First-principles data

r²SCAN+rVV10 gives rhombohedral CoNi2Zn2P2S2 (space group R-3m, #166) (remark: the magnetic order is undecided) a total magnetic moment of 0.00 μB per formula unit.
r²SCAN predicts that Ba2VGe2O8 (space group P4bm) (remark: another spin order may be lower) has a net magnetic moment of 1.00 μB per formula unit.
r²SCAN+U gives monoclinic CaMn3(P2O7)2 (space group P2_1/c, #14) a total spin moment of 5.00 μB per formula unit.
r²SCAN predicts that hexagonal YbNi4B (space group P6/mmm, #191) has a magnetic moment of 0.00 μB per formula unit.
HSE gives ErPdSb (space group F-43m) (remark: other calculations of this phase find no net moment) a magnetic moment per formula unit of 3.00 μB.
r²SCAN predicts that La4IrSi3 (space group Pmm2) has a net moment per formula unit of 1.1 μB.
r²SCAN+rVV10 gives BaPdPbBi (space group Cmcm) a total spin moment of 0.00 μB/formula unit.
r²SCAN gives Ba3CS (space group P-1) (remark: the magnetic order is undecided) a net magnetic moment of 0.00 μB per formula unit.
HSE gives rock-salt VN (remark: in its own antiferromagnetic order) a net magnetic moment of 0.00 μB per formula unit.
r²SCAN+rVV10 gives trigonal Sc2OCl2 (space group P-3m1, #164) a net moment per formula unit of 0.00 μB.
r²SCAN predicts that Na2MnOF4 (space group Cmc21) (remark: another spin order may be lower) has a total moment μ_tot of 3.00 μB per formula unit.
r²SCAN+rVV10 predicts that orthorhombic Sc5Pd4Si6 (space group Immm, #71) has a M_tot per f.u. of 0.00 μB.
r²SCAN+rVV10 gives quartz-type AlAsO4 a total magnetic moment per formula unit of 0.00 μB.
r²SCAN+rVV10 predicts that hexagonal NaZnP (space group P6_3/mmc, #194) has a total spin moment of 0.00 μB/formula unit.
r²SCAN predicts that tetragonal Cu2SiO4 (space group I-42d, #122) (remark: other calculations of this phase find no net moment) has a total spin moment of 2.00 μB/formula unit.
r²SCAN+rVV10 predicts that orthorhombic MnFe2B4 (space group Immm, #71) (remark: other calculations of this phase find no net moment) has a magnetic moment of 5.95 μB per formula unit.
r²SCAN+rVV10 predicts that rhombohedral KIn2AsSe2 (space group R3m, #160) has a net moment per formula unit of 0.00 μB.
GGA-PBEsol predicts that monoclinic Ta3V7Si6 (space group Cm, #8) has a magnetic moment of 0.00 μB/formula unit.
r²SCAN gives cubic LiCo2S4 (space group Fd-3m, #227) a magnetic moment per formula unit of 0.00 μB.
r²SCAN+rVV10 predicts that monoclinic Ba6RhIn (space group C2/m, #12) has a total spin moment per formula unit of 0.00 μB.
r²SCAN predicts that rhombohedral B14O (space group R3m, #160) has a total spin moment of 0.00 μB/formula unit.
GGA-PBE predicts that tetragonal NbCoAl2 (space group P4/mmm, #123) (remark: doubtful; other calculations of this phase find no net moment) has a net moment per formula unit of 0.63 μB.
r²SCAN predicts that Mg4Co2Rh5As3P3 (space group P4/mmm) has a magnetic moment of 0.00 μB/formula unit.
r²SCAN+U gives monoclinic KMo3O9 (space group C2/m, #12) a magnetic moment of 0.00 μB/formula unit.